Computed values

Q: What does HSE give for Rb2SnCd2Te4 in C2/m?
A: The cell volume V is 667.5 Å³ and the number of formula units Z is 2.

Q: What does r²SCAN give for B-Ta2O5 in C2/c?
A: The cell volume V is 335.2 Å³ and the number of formula units Z is 4.

Q: What does r²SCAN give for Fr2Si4O9 in P-1?
A: The cell volume V is 563.1 Å³, the number of atoms in the cell is 30 and the volume per atom is 18.77 Å³.

Q: What does r2SCAN+rVV10 give for Al2GeSe in I-42d?
A: The cell volume V is 376.0 Å³ and the number of formula units Z is 4.

Q: What does r²SCAN give for InAu2Bi in Amm2?
A: The cell volume V (Z = 2) is 193.0 Å³ and the volume per atom is 24.13 Å³.

Q: What does PET-OMAD-S (machine-learned potential) give for Re2Ag in Fmmm?
A: The cell volume V (Z = 4) is 185.1 Å³.

Task: estimate the HSE result for HfZr2Pt3Zn3 in Amm2.
Answer: cell volume V 312.3 Å³ and number of formula units Z 2

Task: estimate the r²SCAN result for Sr3YV2O8 in Cm.
Answer: cell volume V (28 atoms) 363.2 Å³

Task: estimate the PET-MAD-S 1.6 (machine-learned potential) result for Rb3RhH6 in Fm-3m.
Answer: cell volume V 649.3 Å³ and number of formula units Z 4

Q: What does GGA-PBE give for rocksalt HgS in Fm-3m?
A: The cell volume V is 172.6 Å³ and the number of atoms in the cell is 8.

Task: estimate the GGA-PBE result for CuAu-ordered GaAlAs2 in P-4m2.
Answer: cell volume V (4 atoms) 94.61 Å³ and volume per atom 23.65 Å³

Task: estimate the GFN1-xTB (tight binding) result for AlB7N8 in Imm2 (remark: doubtful: it relaxed to a cell whose proportions differ from the given one's by over 8%).
Answer: cell volume V (Z = 2) 339.7 Å³

Task: estimate the r²SCAN result for Gd8Fe7O24 in P-1.
Answer: cell volume V (39 atoms) 452.0 Å³

Task: estimate the r²SCAN result for CsAgF5 in P2_1.
Answer: cell volume V (14 atoms) 255.6 Å³

Q: What does BEEF-vdW give for spinel MnFe2O4 in Fd-3m?
A: The cell volume V (Z = 8) is 621.0 Å³ and the volume per atom is 11.09 Å³.

Task: estimate the rVV10 result for SnNbS3Se in P3m1.
Answer: cell volume V (6 atoms) 135.5 Å³

Q: What does rev-vdW-DF2 give for CO2 in R-3c?
A: The cell volume V (hexagonal axes) is 1022 Å³, the number of formula units Z is 24 and the volume per atom is 14.20 Å³.

Q: What does r²SCAN give for La2Ru4Si3GeN2 in Amm2?
A: The cell volume V (24 atoms) is 392.7 Å³.

Q: What does GFN1-xTB (tight binding) give for InGa2AlAs4 in R3m?
A: The cell volume V (hexagonal axes) is 569.4 Å³, the number of formula units Z is 3 and the volume per atom is 23.73 Å³.

Task: estimate the WC result for Ba2MgF6 in I4/mmm.
Answer: cell volume V 264.1 Å³, number of formula units Z 2 and volume per atom 14.67 Å³

Q: What does r2SCAN+rVV10 give for Bi2Cu2O5 in Pbcn?
A: The cell volume V is 475.6 Å³ and the number of atoms in the cell is 36.

Task: estimate the PET-OMat-S (machine-learned potential) result for Ac2O3 in P-3m1.
Answer: cell volume V 92.55 Å³ and number of atoms in the cell 5

Q: What does HSE give for InAl3P4 in P-43m?
A: The cell volume V is 173.5 Å³ and the number of formula units Z is 1.

Q: What does SevenNet-0 (machine-learned potential) give for Cd2HgS3 in Imm2?
A: The cell volume V is 318.9 Å³ and the number of atoms in the cell is 12.